First-principles data

Task: estimate the r2SCAN result for Cu4TiS4 (I-42m).
Answer: S11 + S12 at 0 K 8.17 1/TPa, S13 at 0 K -4.36 1/TPa and S33 at 0 K 13.5 1/TPa

Q: What does PBEsol with spin–orbit coupling give for Hf2Pd (I4/mmm)?
A: The superconducting Tc for a Coulomb pseudopotential of 0.10 is 0.13 K and the superconducting Tc for a Coulomb pseudopotential of 0.16 is 0.00 K.

Q: What does HSE12s give for ZrCo3B (Pm-3m) (on the lattice of ZrRh3B) (remark: doubtful)?
A: The lowest zone-center optical phonon frequency (negative if imaginary) is 133.6 1/cm.

Q: What does HISS give for the (001) surface plane of α-Mg2C3 (7.4 Å film)?
A: The calculated bandgap is 2.09 eV.